Calculated properties

Compound & Space group & System & Method & Remark & E − EFM (reference started ferromagnetic) [meV per Fe atom] \\
\hline
FeGa2S4 & P-3m1, #164 & spin-restricted & SOGGA11 & doubtful: it includes the strain energy of another functional's geometry & -363.0 \\